Calculated properties

At the r2SCAN+rVV10 level, CdMg3RbSb3 (Pmm2) shows an electron effective mass of 0.31 m_e.
According to DFT-r2SCAN, InClF2 (P42/mnm) has an electron effective mass of 0.45 m_e.
According to DFT-r2SCAN, HfBaAsPO8 (Cm) (remark: doubtful) has an electron effective mass of 1.60 m_e.
At the r2SCAN+rVV10 level, C12H5Cl2N5O7 (P-1) shows an electron effective mass of 8.50 m_e.
According to DFT-HSE06, ordered InP0.5As0.5 (Pmc21) has an electron effective mass of 0.06 m_e.
At the DFT-r2SCAN level, Ba3TeO4Cl2 (Amm2) shows an electron effective mass of 1.70 m_e.
According to HSE06+D3(BJ), Mo2W2S7Se (P3m1) has an electron effective mass of 0.50 m_e.
At the DFT (LDA) level, Al2ScLaO6 (P4/mmm) (1 + 1 superlattice) shows an electron effective mass of 0.75 m_e.
At the DFT-PBEsol level, CdCN2 (R-3m) shows an electron effective mass of 0.69 m_e.
According to DFT-r2SCAN, Li2AgHgF6 (P1) has an electron effective mass of 13.00 m_e.
According to HSE06+D3(BJ), C2H6Zn (P21/c) (on the lattice of C2H6Hg) has an electron effective mass of 0.63 m_e.
According to DFT-PBEsol, TlPdTiLi (F-43m) has an electron effective mass of 1.77 m_e.